Compound, Space group, Method, Result
marcasite-type RuP2, Pnnm, PET-MAD-S 1.6 (machine-learned potential), unit cell volume (6 atoms) 87.85 Å³
NbPtIr4, F-43m, r2SCAN meta-GGA, unit cell volume (24 atoms) 377.1 Å³
FeCr2N3, C2/m, r2SCAN meta-GGA, unit cell volume (Z = 4) 217.0 Å³
LaNi5Sb3, Cmcm, r2SCAN meta-GGA, unit cell volume 631.8 Å³; number of formula units Z 4
Y2NiSi2, C2/m, GGA-PBEsol, unit cell volume (Z = 4) 367.8 Å³; volume per atom 18.39 Å³
Ba2InAlSe5, Cmc21, r2SCAN+rVV10, unit cell volume 1025 Å³; number of atoms in the cell 36; volume per atom 28.48 Å³
MnCo2Ga5, R-3m, r2SCAN meta-GGA, "unit cell volume (hexagonal axes, Z = 3) 360.5 Å³; volume per atom 15.02 Å³"
CuSi2P3, Imm2, SOGGA, unit cell volume (12 atoms) 210.2 Å³; volume per atom 17.51 Å³